First-principles data

[r2SCAN and r2SCAN+rVV10] SnSr2S4 (Ama2, orthorhombic): max. EO coefficient rij = 3.72 pm/V, (n³r)_max = 39.4 pm/V, largest electro-optic n³r normalised to the permittivity along the field = 3.62 pm/V
[r2SCAN] Zn6PtPd (Fmmm, orthorhombic): interband ε2 at 3 eV = 9.2, interband ε2 at 5 eV = 7.6
[r2SCAN] GaRh2Zr2 (Immm, orthorhombic): free-carrier plasma energy without interband screening = 4.35 eV, minimum Drude plasma frequency over polarization directions = 3.23 eV, energy of the lowest plasmon mode = 13.92 eV, LSPR quality factor −ε′/ε″ (λ = 633 nm) = 0.06, fraction of incident sunlight absorbed by an opaque specimen = 43 %, visible light transmission (VLT) through a 10 nm film = 29 %
[r2SCAN] PdRhSrGe2 (P4/nmm, tetragonal): rhodium 4d occupation number per atom = 8.4, EF-referenced center of mass of the occupied Rh 4d partial DOS = -2.79 eV, palladium 4d occupation number per atom = 9.3, EF-referenced center of mass of the occupied Pd 4d partial DOS = -3.54 eV, germanium 4s occupation number per atom = 1.5, EF-referenced center of mass of the occupied Ge 4s partial DOS = -8.77 eV
[HSE06] In3MgNa3Br8 (R-3m, rhombohedral): calculated band gap = 2.85 eV
[HSE06] indium(I) chloride (InCl) (I-42m, tetragonal): calculated band gap = 1.89 eV
[r2SCAN] Cr2ScLiO8 (I-4m2, tetragonal): electron DOS effective mass = 1.1 m_e, conduction band effective density of states Nc at 300 K = 2.8e+19 per cm³, energy separation between the two lowest conduction bands = 0.50 eV, hole effective mass = 4.4 m_e, hole density-of-states effective mass = 5.2 m_e, effective density of states in the valence band at 300 K = 3e+20 per cm³
[vdW-DF3-opt1] Y2SeS2 (C2/c): atomic volume = 26.3 Å^3/atom
[r2SCAN with HSE06 band edges] ZnBa2Ge2O7 (P-421m, tetragonal), germanium-on-zinc antisite defect (remark: further charges may be stable): ε(2+/0) − Ev = 3.42 eV, Ec − ε(2+/0) = 1.62 eV
[r2SCAN] CdMg3KP3 (Pmm2, orthorhombic): electron effective mass m* = 0.41 m_e
[r2SCAN] lithium sodium carbonate (NaLiCO3) (P-62m, hexagonal): electron effective mass m* = 0.66 m_e
[HSEsol] SnHf3O8 (P1, triclinic): calculated band gap = 5.35 eV
[r2SCAN] Cr2GaCsO8 (P-3m1, trigonal): chromium 3d occupation number per atom = 3.9, Cr 3d-band center vs. VBM (occupied states) = -3.72 eV, oxygen 2p occupation number per atom = 4.7, O 2p-band center vs. VBM (occupied states) = -2.22 eV
[r2SCAN] Ga2Au4Sr3 (C2/m, monoclinic): average volume of strontium atoms by Bader partitioning = 19.2 Å3, average volume of gold atoms by Bader partitioning = 31.2 Å3, average volume of gallium atoms by Bader partitioning = 19.7 Å3
[r2SCAN] CuFeYSi2 (I-4m2, tetragonal): Y 4d contribution to N(EF) in states per eV per Y atom = 0.51, Fe 3d contribution to N(EF) in states per eV per Fe atom = 0.86, Cu 3d contribution to N(EF) in states per eV per Cu atom = 0.077, Si 3p contribution to N(EF) in states per eV per Si atom = 0.17
[HSE06 with spin–orbit coupling] disodium phosphate (Na2HPO4) (P21/c, monoclinic), conduction electrons: Seebeck coefficient at 900 K and a carrier concentration of 1e+18 cm⁻³ = -548 uV/K, Seebeck coefficient at 900 K and a carrier concentration of 1e+19 cm⁻³ = -351 uV/K, Seebeck coefficient at 900 K and a carrier concentration of 1e+20 cm⁻³ = -167 uV/K